Sb2O2BrCl [P4mm] by HSE06 => theoretical band gap 2.47 eV
LiSrAs [P4/nmm], with the lattice vectors of LiSrP by GAM => theoretical band gap 0.51 eV
C₁₀H₁₂N₂O₅ [P2₁] by HSE06 => theoretical band gap 5.12 eV
ScCu₂Al₃ [P6/mmm], with the lattice vectors of YCu₂Al₃ by r2SCAN+SOC => theoretical band gap 0.00 eV